| formula | symmetry | theory | remark | result |
|---|---|---|---|---|
| Sn3Tl7 | C2/m, no. 12 | SevenNet-0 (machine-learned potential) | doubtful: it relaxed to a cell whose proportions differ from the given one's by over 8% | unit cell volume (Z = 2) 615.6 Å³; volume per atom 30.78 Å³ |
| Ba2Pt | R-3m | DFT (PBE) | - | unit cell volume (hexagonal axes, Z = 3) 412.0 Å³ |
| Cs2SiTe3 | C2/m, no. 12 | r2SCAN+rVV10 | - | unit cell volume 1045 Å³; number of formula units Z 4; volume per atom 43.56 Å³ |
| NiFe2Mn | P4/mmm, no. 123 | r2SCAN meta-GGA | doubtful | unit cell volume 48.65 Å³; number of formula units Z 1 |
| Cu4CdBaO6 | C2/m, no. 12 | BLYP | - | unit cell volume (24 atoms) 352.3 Å³ |
| PbNa4 | I4/m, no. 87 | r2SCAN meta-GGA | - | unit cell volume (10 atoms) 298.1 Å³ |
| GaInP2 | P3m1, no. 156 | DFT (PBEsol) | - | unit cell volume 90.73 Å³; number of formula units Z 1 |
| Pd4Os2Ru | C2/m, no. 12 | r2SCAN meta-GGA | - | unit cell volume 201.8 Å³; number of atoms in the cell 14 |
| body-centered cubic niobium | - | DFT (PBE) | - | unit cell volume (2 atoms) 36.19 Å³ |
| Al3In4Sb4As3 | R3m, no. 160 | DFT (PBEsol) | - | unit cell volume (hexagonal axes, 42 atoms) 1233 Å³ |
| 1T-zirconium disulfide | - | r2SCAN+D3(BJ) | - | unit cell volume (Z = 1) 68.09 Å³; volume per atom 22.70 Å³ |
| vanadium digermanide (VGe2) | I4/mmm, no. 139 | HISS | - | unit cell volume (6 atoms) 83.80 Å³ |
| MgLa2C2 | I4/mmm | r2SCAN meta-GGA | - | unit cell volume (Z = 2) 215.8 Å³ |
| Lu2Y2GaN5 | R-3m | AM05 | - | unit cell volume (hexagonal axes) 384.9 Å³; number of atoms in the cell 30 |
| SbInSe3 | R3c | vdW-DF | - | unit cell volume (hexagonal axes) 933.4 Å³; number of atoms in the cell 30 |
| Fe4MoTa | P63mc, no. 186 | r2SCAN meta-GGA | - | unit cell volume (12 atoms) 160.1 Å³ |
| olivine ZnTm2S4 | - | r2SCAN meta-GGA | - | unit cell volume 644.8 Å³; number of formula units Z 4 |
| rhombohedral cadmium titanate | - | DFT-LDA | - | unit cell volume (hexagonal axes) 340.2 Å³; number of atoms in the cell 30 |
| AgBiS2 | R-3m | optB86b-vdW | - | unit cell volume (hexagonal axes) 263.6 Å³; number of formula units Z 3; volume per atom 21.97 Å³ |
| AuMg2Eu | Cmcm, no. 63 | PBEsol+U | - | unit cell volume (Z = 4) 391.6 Å³ |
| Ti2GeSi2 | Immm, no. 71 | HSE06 hybrid DFT | - | unit cell volume (Z = 2) 152.1 Å³ |
| Ga2B2O5 | C2/c, no. 15 | HSE06 hybrid DFT | - | unit cell volume (Z = 4) 493.9 Å³ |
| Ba4PuS6 | R-3c | r2SCAN+rVV10 | - | unit cell volume (hexagonal axes) 1944 Å³; number of formula units Z 6 |
| Be2Si2Bi3Sb | C2, no. 5 | HISS+SOC | - | unit cell volume (16 atoms) 415.1 Å³ |